DFT results

Li₂BaGeTe₃S (Cm) was studied in r²SCAN+rVV10, where its energy above hull (E_hull) equals 38 meV per atom, its cohesive energy equals 3.62 eV atom⁻¹, its theoretical density equals 4.51 g cm⁻³ and its ΔE_f with SOC equals -1.103 eV atom⁻¹.

Within r²SCAN+rVV10, defect chalcopyrite zinc aluminum telluride is found to have an energy above hull (E_hull) of 0.0 meV per atom, a cohesive energy of 3.29 eV atom⁻¹, a theoretical density of 4.91 g cm⁻³ and a ΔE_f with SOC of -0.542 eV atom⁻¹. Experiment gives it a density of 4.95 g/cm³ (defect chalcopyrite, structure assignment uncertain).

Within r²SCAN+rVV10, KZnNpS3 (Cmcm) is found to have an energy above hull (E_hull) of 41 meV per atom, a cohesive energy of 4.37 eV atom⁻¹, a theoretical density of 4.82 g cm⁻³ and a ΔE_f with SOC of -1.514 eV atom⁻¹.

Mg2HgSe3 (Cc) was studied in r²SCAN+rVV10, where its energy above hull (E_hull) equals 33 meV per atom, its cohesive energy equals 3.11 eV atom⁻¹, its theoretical density equals 4.99 g cm⁻³ and its ΔE_f with SOC equals -1.037 eV atom⁻¹.

PtGe₂Te₂S₂ (C2/m) was studied in r²SCAN+rVV10, where its energy above hull (E_hull) equals 98 meV per atom, its cohesive energy equals 3.92 eV atom⁻¹, its theoretical density equals 6.61 g cm⁻³ and its ΔE_f with SOC equals -0.284 eV atom⁻¹.

K₃Tl₃PbBr₈ (R3̄m) was studied in r²SCAN+rVV10, where its energy above hull (E_hull) equals 33 meV per atom, its cohesive energy equals 3.01 eV atom⁻¹, its theoretical density equals 4.64 g cm⁻³ and its ΔE_f with SOC equals -1.304 eV atom⁻¹.

Within r2SCAN, Na4CrRh3S8 (R-3m) is found to have an energy above hull (E_hull) of 15 meV per atom, a cohesive energy of 3.99 eV atom⁻¹ and a theoretical density of 4.16 g cm⁻³.

CaLaO(BO3) (Pnma) was studied in r2SCAN, where its energy above hull (E_hull) equals 29 meV per atom, its cohesive energy equals 6.66 eV atom⁻¹ and its theoretical density equals 4.18 g cm⁻³.